Computed values

Mg-Ga compound MgGa (space group Pm-3m)
functional: r2SCAN
volume of the conventional unit cell: 37.10 Å³
number of atoms in the cell: 2
volume per atom: 18.55 Å³

nickel gallium germanide Ni4Ga3Ge (space group R3)
functional: r2SCAN
cell volume (hexagonal axes): 295.1 Å³
number of atoms in the cell: 24
volume per atom: 12.30 Å³